Crystal	Space group	Method	Remark	Result
POF	P21	r2SCAN+rVV10 and r2SCAN	signs depend on the cell's orientation	piezoelectric strain coefficient (d34) -8.0 pC/N; piezoelectric strain coefficient (d36) 25.7 pC/N
Be1 O2 Zn1	No. 122	DFT-r2SCAN	signs depend on the cell's orientation	piezoelectric strain coefficient (d14) 3.9 pC/N; piezoelectric strain coefficient (d36) 5.7 pC/N
La3AgSiSe7	P63	DFT-r2SCAN	signs depend on the cell's orientation	piezoelectric strain coefficient (d14) 3.2 pC/N; piezoelectric strain coefficient (d15) 8.4 pC/N; piezoelectric strain coefficient (d31) 6.1 pC/N; piezoelectric strain coefficient (d33) -9.8 pC/N
Cd1 Cu2 S2 Se2 Si1	No. 42	DFT-r2SCAN	signs depend on the cell's orientation	piezoelectric strain coefficient (d15) -5.5 pC/N; piezoelectric strain coefficient (d24) 7.7 pC/N; piezoelectric strain coefficient (d31) -2.2 pC/N; piezoelectric strain coefficient (d32) 1.4 pC/N; piezoelectric strain coefficient (d33) 2.3 pC/N
In1 Li1 Mo3 O8	No. 156	r2SCAN+U	signs depend on the cell's orientation	piezoelectric strain coefficient (d15) -6.7 pC/N; piezoelectric strain coefficient (d22) 1.0 pC/N; piezoelectric strain coefficient (d31) -0.7 pC/N; piezoelectric strain coefficient (d33) 0.3 pC/N
half-Heusler ZrRhBi	-	DFT-r2SCAN	signs depend on the cell's orientation	piezoelectric strain coefficient (d14) -10.5 pC/N
Al1 Cu1 La2 S5	No. 36	DFT-r2SCAN	signs depend on the cell's orientation	piezoelectric strain coefficient (d15) 0.3 pC/N; piezoelectric strain coefficient (d24) 10.1 pC/N; piezoelectric strain coefficient (d31) -5.8 pC/N; piezoelectric strain coefficient (d32) -3.7 pC/N; piezoelectric strain coefficient (d33) 9.6 pC/N
As1 Cl1 Hg3 S4	No. 186	DFT-r2SCAN	signs depend on the cell's orientation	piezoelectric strain coefficient (d15) 5.2 pC/N; piezoelectric strain coefficient (d31) -0.8 pC/N; piezoelectric strain coefficient (d33) 12.7 pC/N
In1 Mg2 Nb1 O6	No. 146	DFT-r2SCAN	signs depend on the cell's orientation	piezoelectric strain coefficient (d11) -1.8 pC/N; piezoelectric strain coefficient (d14) 3.4 pC/N; piezoelectric strain coefficient (d15) 10.7 pC/N; piezoelectric strain coefficient (d22) 3.1 pC/N; piezoelectric strain coefficient (d31) 0.0 pC/N; piezoelectric strain coefficient (d33) -0.6 pC/N
BaGeB2S6	P1	DFT-r2SCAN	signs depend on the cell's orientation	piezoelectric strain coefficient (d21) -0.7 pC/N; piezoelectric strain coefficient (d22) 1.8 pC/N; piezoelectric strain coefficient (d23) 0.5 pC/N; piezoelectric strain coefficient (d24) -9.6 pC/N; piezoelectric strain coefficient (d25) -0.2 pC/N; piezoelectric strain coefficient (d26) 20.2 pC/N
wurtz-stannite Li$_{2}$CdGeS$_{4}$	-	DFT-r2SCAN	signs depend on the cell's orientation	piezoelectric strain coefficient (d15) -10.0 pC/N; piezoelectric strain coefficient (d24) -9.0 pC/N; piezoelectric strain coefficient (d31) -1.9 pC/N; piezoelectric strain coefficient (d32) -5.4 pC/N; piezoelectric strain coefficient (d33) 6.5 pC/N
Fe1 O6 Sc2 Ti1	No. 1	r2SCAN+U and HSE06	signs depend on the cell's orientation	piezoelectric strain coefficient (d21) 2.0 pC/N; piezoelectric strain coefficient (d22) -2.5 pC/N; piezoelectric strain coefficient (d23) 0.4 pC/N; piezoelectric strain coefficient (d24) -0.7 pC/N; piezoelectric strain coefficient (d25) 0.2 pC/N; piezoelectric strain coefficient (d26) 0.1 pC/N
Al1 Mn1 Si1	No. 107	DFT-r2SCAN	signs depend on the cell's orientation	piezoelectric strain coefficient (d15) 3.9 pC/N; piezoelectric strain coefficient (d31) 2.1 pC/N; piezoelectric strain coefficient (d33) -8.3 pC/N
Ag1 Bi1 In4 S8	No. 160	DFT-r2SCAN	signs depend on the cell's orientation	piezoelectric strain coefficient (d15) -4.5 pC/N; piezoelectric strain coefficient (d22) 1.5 pC/N; piezoelectric strain coefficient (d31) -0.9 pC/N; piezoelectric strain coefficient (d33) 1.1 pC/N
Al1 Ga1 Se1 Te3 Zn1	No. 1	r2SCAN+rVV10 and r2SCAN	signs depend on the cell's orientation	piezoelectric strain coefficient (d21) -0.5 pC/N; piezoelectric strain coefficient (d22) 0.9 pC/N; piezoelectric strain coefficient (d23) 0.0 pC/N; piezoelectric strain coefficient (d24) -0.1 pC/N; piezoelectric strain coefficient (d25) -1.6 pC/N; piezoelectric strain coefficient (d26) -0.4 pC/N
O15 S2 Sb6	No. 37	DFT-r2SCAN	signs depend on the cell's orientation	piezoelectric strain coefficient (d15) -16.9 pC/N; piezoelectric strain coefficient (d24) -28.6 pC/N; piezoelectric strain coefficient (d31) 5.4 pC/N; piezoelectric strain coefficient (d32) -13.8 pC/N; piezoelectric strain coefficient (d33) -15.8 pC/N
Ag1 Al1 Hg2 Se4	No. 121	r2SCAN+rVV10 and r2SCAN	signs depend on the cell's orientation	piezoelectric strain coefficient (d14) -32.2 pC/N; piezoelectric strain coefficient (d36) -12.3 pC/N
Sr3As4	Fdd2	r2SCAN+rVV10 and r2SCAN	signs depend on the cell's orientation	piezoelectric strain coefficient (d15) -8.7 pC/N; piezoelectric strain coefficient (d24) 1.4 pC/N; piezoelectric strain coefficient (d31) -0.1 pC/N; piezoelectric strain coefficient (d32) 0.3 pC/N; piezoelectric strain coefficient (d33) -2.5 pC/N
O1 S4 Sr5	No. 79	r2SCAN+rVV10 and r2SCAN	signs depend on the cell's orientation	piezoelectric strain coefficient (d14) -0.3 pC/N; piezoelectric strain coefficient (d15) 0.1 pC/N; piezoelectric strain coefficient (d31) -1.0 pC/N; piezoelectric strain coefficient (d33) 5.4 pC/N
MoO3	Pc	r2SCAN+rVV10 and r2SCAN	signs depend on the cell's orientation	piezoelectric strain coefficient (d11) -107 pC/N; piezoelectric strain coefficient (d12) 41.6 pC/N; piezoelectric strain coefficient (d13) 62.1 pC/N; piezoelectric strain coefficient (d15) 15.9 pC/N; piezoelectric strain coefficient (d24) 238 pC/N; piezoelectric strain coefficient (d26) -40.6 pC/N
Al1 Bi2 Fe1 O6	No. 146	r2SCAN+U and HSE06	signs depend on the cell's orientation	piezoelectric strain coefficient (d11) 11.4 pC/N; piezoelectric strain coefficient (d14) 1.0 pC/N; piezoelectric strain coefficient (d15) 157 pC/N; piezoelectric strain coefficient (d22) 42.2 pC/N; piezoelectric strain coefficient (d31) 5.1 pC/N; piezoelectric strain coefficient (d33) 18.3 pC/N
Ca1 F3 In1	No. 160	DFT-r2SCAN	signs depend on the cell's orientation	piezoelectric strain coefficient (d15) 0.1 pC/N; piezoelectric strain coefficient (d22) 12.4 pC/N; piezoelectric strain coefficient (d31) -14.5 pC/N; piezoelectric strain coefficient (d33) 56.7 pC/N
Ga7AlP8	F-43m	DFT-r2SCAN	signs depend on the cell's orientation	piezoelectric strain coefficient (d14) 1.7 pC/N
Al1 Pt1 Ta1	No. 216	DFT-r2SCAN	signs depend on the cell's orientation	piezoelectric strain coefficient (d14) 3.3 pC/N
GaIrS	Pmn21	DFT-r2SCAN	signs depend on the cell's orientation	piezoelectric strain coefficient (d15) -2.5 pC/N; piezoelectric strain coefficient (d24) 2.0 pC/N; piezoelectric strain coefficient (d31) 0.0 pC/N; piezoelectric strain coefficient (d32) 0.9 pC/N; piezoelectric strain coefficient (d33) 1.0 pC/N
iron(III) chloride	No. 149	r2SCAN+U+rVV10 and HSE06	signs depend on the cell's orientation	piezoelectric strain coefficient (d14) 0.0 pC/N; piezoelectric strain coefficient (d22) 0.0 pC/N
Co4 Ni1 S8 V1	No. 160	r2SCAN+U and HSE06	signs depend on the cell's orientation	piezoelectric strain coefficient (d11) -4.2 pC/N; piezoelectric strain coefficient (d12) -1.2 pC/N; piezoelectric strain coefficient (d13) 3.2 pC/N; piezoelectric strain coefficient (d15) -5.0 pC/N; piezoelectric strain coefficient (d24) -1.9 pC/N; piezoelectric strain coefficient (d26) -6.8 pC/N
Se2 Sr1 Te1	No. 6	r2SCAN+rVV10 and r2SCAN	signs depend on the cell's orientation	piezoelectric strain coefficient (d11) 1.8 pC/N; piezoelectric strain coefficient (d12) -0.5 pC/N; piezoelectric strain coefficient (d13) -0.2 pC/N; piezoelectric strain coefficient (d15) -14.1 pC/N; piezoelectric strain coefficient (d24) 21.6 pC/N; piezoelectric strain coefficient (d26) 12.1 pC/N
B4 Ba1 S7	No. 31	DFT-r2SCAN	signs depend on the cell's orientation	piezoelectric strain coefficient (d15) 0.2 pC/N; piezoelectric strain coefficient (d24) 1.0 pC/N; piezoelectric strain coefficient (d31) -1.2 pC/N; piezoelectric strain coefficient (d32) -1.0 pC/N; piezoelectric strain coefficient (d33) 2.3 pC/N
Ga1 O1 P1 S3	No. 1	DFT-r2SCAN	signs depend on the cell's orientation	piezoelectric strain coefficient (d11) 2.1 pC/N; piezoelectric strain coefficient (d12) 2.7 pC/N; piezoelectric strain coefficient (d13) -1.9 pC/N; piezoelectric strain coefficient (d14) 0.9 pC/N; piezoelectric strain coefficient (d15) -0.3 pC/N; piezoelectric strain coefficient (d16) 0.0 pC/N
rubidium disulfide	No. 189	r2SCAN+rVV10 and r2SCAN	signs depend on the cell's orientation	piezoelectric strain coefficient (d11) -3.2 pC/N
ordered Mg$_{0.75}$Hg$_{0.25}$S	No. 215	DFT-r2SCAN	signs depend on the cell's orientation	piezoelectric strain coefficient (d14) 12.1 pC/N